| Compound | Symmetry | Functional | Remark | Result |
|---|---|---|---|---|
| Sc3Cu2In4 | C2/m, monoclinic | DFT (r2SCAN) | - | magnetic moment per formula unit 1.31 μB |
| Sc2Al | P63/mmc | DFT (r2SCAN) | - | net magnetic moment 0.76 μB per formula unit |
| RbCrF3 | C2/m, monoclinic | ωB97X | another spin order may be lower | magnetic moment per formula unit 4.0 μB |
| TiNb6V4O14 | C2/c, monoclinic | r2SCAN+U | - | magnetic moment 0.00 μB per formula unit |
| Sr2CaH6 | Pnma, orthorhombic | DFT (r2SCAN) | - | total magnetic moment 0.00 μB per formula unit |
| V2AgO6 | P-1, triclinic | DFT-LDA | other calculations of this phase find no net moment | net magnetic moment 0.83 μB/formula unit |
| CoAg2PdIn2 | P3m1, trigonal | MS-PBEl | another spin order may be lower | net magnetic moment 1.87 μB/formula unit |
| Mg3Pt2Hg | P4/mmm, tetragonal | DFT (r2SCAN) | - | net moment per formula unit 0.00 μB |
| CrFeSb2 | P-3m1, trigonal | optB88-vdW | another spin order may be lower | net magnetic moment per f.u. 2.54 Bohr magnetons |
| NaBa2La5Zn16Al8 | P4/mmm, tetragonal | r2SCAN+rVV10 | - | magnetic moment 0.00 μB/formula unit |
| MoCr2C | Cmcm, orthorhombic | DFT (r2SCAN) | - | total spin moment 0.00 μB per formula unit |
| Ga2TaO5 | Pnnm, orthorhombic | DFT (r2SCAN) | - | magnetic moment 0.00 μB/formula unit |
| ThMn4P2 | P42/mnm, tetragonal | r2SCAN+rVV10 | - | magnetic moment 0.00 μB/formula unit |
| Ti2CdC | P63/mmc | DFT (PBEsol) | - | magnetic moment 0.00 μB per formula unit |
| CaCo2Sb2 | I4/mmm | DFT (PBEsol) | - | net magnetic moment 1.32 μB/formula unit |
| SnReTe4 | C2/m, monoclinic | r2SCAN+rVV10 | another spin order may be lower | total magnetic moment 1.49 μB per formula unit |
| Tb5Ge3C | P63/mcm | DFT (r2SCAN) | 4f moments left out | net magnetic moment 0.00 μB per formula unit |
| Heusler Cu2NiSn | - | HSE06+D3 | - | net magnetic moment per f.u. 0.22 Bohr magnetons |
| PuBr2Cl2 | Cmmm | r2SCAN+rVV10 | - | total spin moment 4.0 μB per formula unit |
| Li2RhP | P63/mmc, hexagonal | DFT (r2SCAN) | - | total spin moment per formula unit 0.00 μB |
| Cr3SnO8 | C2/m | HSE03 | another spin order may be lower | total spin moment 6.0 μB per formula unit |
| iron monoboride | I41/amd, tetragonal | DFT (PBE) | - | total magnetic moment 1.38 μB per formula unit |
| Na2MnSi2O6 | Fdd2, orthorhombic | PBE+U | another spin order may be lower | magnetic moment 5.00 μB per formula unit |
| HfGeS | P4/nmm, tetragonal | DFT (r2SCAN) | - | net moment per formula unit 0.00 μB |
| Ta6Fe7 μ phase | - | r2SCAN+rVV10 | - | net magnetic moment 0.00 μB/formula unit |
| HfFe5S6 | P-31m, trigonal | rSCAN | not the ground state; doubtful: the run may have ended in a false, metastable or unconverged electronic or spin state | net moment per formula unit 12.49 μB |
| Mg3Mn3Se4Te2 | P3m1, trigonal | AM05+U | not the ground state | magnetic moment 15.0 μB per formula unit |
| SrMnZnP | P4/nmm, tetragonal | DFT (r2SCAN) | other calculations of this phase find no net moment | total magnetic moment 1.65 μB/formula unit |
| Pb8Ti15MoO40 | Pm, monoclinic | r2SCANh | - | total magnetic moment 0.00 μB per formula unit |
| Lu4Ni7Ge6 | Im-3m | DFT (PBE) | - | magnetic moment per formula unit 0.00 μB |
| FeCr2Se4 | C2/m, monoclinic | DFT (r2SCAN) | - | total spin moment 0.00 μB/formula unit |
| Ag2FeF5 | Immm, orthorhombic | r2SCAN+U | - | total spin moment 0.00 μB per formula unit |